First-principles data

crystal  symmetry  system  theory  remark  result
orthorhombic VMoSi  Ima2  -  PET-MAD-S 1.6 (machine-learned potential)  -  min. optical phonon freq. at Γ (imag. as negative) 153.3 cm⁻¹
AlNbO4  F-43m  -  AM05  -  min. optical phonon freq. at Γ (imag. as negative) 54.42 cm⁻¹; mean high-frequency relative permittivity 2.301; long-wavelength refractive index n_∞ averaged over polarisation directions 1.517; optical birefringence (extraordinary minus ordinary) 0.000
LaInGaSn  Pmmm  -  DFT (PBEsol)  -  min. optical phonon freq. at Γ (imag. as negative) 35.41 cm⁻¹
HfTi3Mo2Pt2  I4mm  -1.2% biaxial strain in the (110) plane  DFT (PBEsol)  -  min. optical phonon freq. at Γ (imag. as negative) 67.29 cm⁻¹
trigonal TaWS2Te2  P3m1  -  r2SCAN+rVV10  -  min. optical phonon freq. at Γ (imag. as negative) 19.47 cm⁻¹
hexagonal BaPtZn  P63/mmc  -  PET-OMat-S (machine-learned potential)  -  min. optical phonon freq. at Γ (imag. as negative) 45.05 cm⁻¹
orthorhombic titanium diselenide (TiSe2)  Pbcn  -2.4% biaxial strain in (001), no Poisson relaxation  DFT (PBEsol)  -  min. optical phonon freq. at Γ (imag. as negative) 77.53 cm⁻¹
trigonal YLuLa2O6  P-3m1  -  MACE-MPA-0 (machine-learned potential)  -  min. optical phonon freq. at Γ (imag. as negative) -119.1 cm⁻¹
tetragonal dimanganese phosphide (Mn2P)  P4/nmm  -  DFT (PBEsol)  not the ground state  min. optical phonon freq. at Γ (imag. as negative) 153.4 cm⁻¹
tetragonal CuIn2SbSe2  I-4m2  -  r2SCAN meta-GGA  -  min. optical phonon freq. at Γ (imag. as negative) 36.76 cm⁻¹
Ba4Cu  Pm-3m  -  SG4  -  min. optical phonon freq. at Γ (imag. as negative) 38.18 cm⁻¹
A15 V3Sb  -  -  HSE12s  -  min. optical phonon freq. at Γ (imag. as negative) 106.2 cm⁻¹
monoclinic ordered In2.5Ga0.5AsBi2  C2  -  PET-OMAD-S (machine-learned potential)  -  min. optical phonon freq. at Γ (imag. as negative) 23.40 cm⁻¹
NiCuAg3  Cm  -  EAM (force field)  -  min. optical phonon freq. at Γ (imag. as negative) 101.4 cm⁻¹
trigonal ordered Hf0.75Zr0.25S2  P-3m1  -  PET-OMat-S+D3(BJ) (machine-learned potential)  -  min. optical phonon freq. at Γ (imag. as negative) 58.84 cm⁻¹
rhombohedral ScCuSeTe  R-3m  -  MACE-MPA-0 (machine-learned potential)  -  min. optical phonon freq. at Γ (imag. as negative) 31.08 cm⁻¹
chalcopyrite-type zinc germanium phosphide  -  -  r2SCAN meta-GGA  -  min. optical phonon freq. at Γ (imag. as negative) 101.6 cm⁻¹
hcp iridium  -  -  GFN1-xTB (tight binding)  -  min. optical phonon freq. at Γ (imag. as negative) 62.55 cm⁻¹
rhombohedral SrMoF6  R-3  -  PET-OMat-S (machine-learned potential)  -  min. optical phonon freq. at Γ (imag. as negative) 32.02 cm⁻¹
rhombohedral In3Ga3AlAs7  R3m  with the lattice vectors of In3Ga3AlSb7  SevenNet-l3i5 (machine-learned potential)  -  min. optical phonon freq. at Γ (imag. as negative) 26.60 cm⁻¹
tetragonal TaMo2W3  P4/mmm  -  MACE-MPA-0 (machine-learned potential)  -  min. optical phonon freq. at Γ (imag. as negative) 87.08 cm⁻¹
K5AgO2S  P4/mmm  -  r2SCAN meta-GGA  -  min. optical phonon freq. at Γ (imag. as negative) 52.25 cm⁻¹
monoclinic CsRb2NbSe3Te  Cm  under uniaxial strain of +3% in the [010] direction  DFT (PBEsol)  -  min. optical phonon freq. at Γ (imag. as negative) 29.08 cm⁻¹
BeZn4Se5  I-4  -  PET-OMAD-S (machine-learned potential)  -  min. optical phonon freq. at Γ (imag. as negative) 78.65 cm⁻¹
MnIn2S2Se2  P1  on the lattice of MnGa2S2Se2  HSE06 hybrid DFT  -  min. optical phonon freq. at Γ (imag. as negative) 72.00 cm⁻¹
tetragonal Ti2NiAg  P4/mmm  -  DFT (PBEsol)  -  min. optical phonon freq. at Γ (imag. as negative) 99.61 cm⁻¹; phonon-limited basal-plane resistivity at 300 K 22.56 μΩ cm; phonon-limited electrical resistivity ρ_c at 300 K 31.93 μΩ cm; λ_e-ph 0.599; electronic mean free path ℓ at 300 K 3.018 nm
InSnSb  P63mc  -  WC  -  min. optical phonon freq. at Γ (imag. as negative) 50.17 cm⁻¹
trigonal Zn6S5Te  P3m1  -  PET-OMat-S (machine-learned potential)  -  min. optical phonon freq. at Γ (imag. as negative) 32.71 cm⁻¹; average κ_L at 300 K 7.839 W m-1 K-1; in-plane (⊥ c) lattice thermal conductivity at 300 K 8.917 W m-1 K-1; κ_L along the c axis at 300 K 5.682 W m-1 K-1; isotropic average of the lattice thermal conductivity tensor at 300 K in the absence of isotopic disorder 8.111 W m-1 K-1
La4RhLi2In  R-3m  -  MACE-MPA-0 (machine-learned potential)  -  min. optical phonon freq. at Γ (imag. as negative) 34.18 cm⁻¹
half-Heusler TiPtGe  F-43m  -  DFT-LDA  -  min. optical phonon freq. at Γ (imag. as negative) 203.1 cm⁻¹
CsNbO3  R3m  -  HSE06 hybrid DFT  -  min. optical phonon freq. at Γ (imag. as negative) 147.6 cm⁻¹
GaSeI  C2/m  on the lattice of AlSeI  rVV10  -  min. optical phonon freq. at Γ (imag. as negative) 29.47 cm⁻¹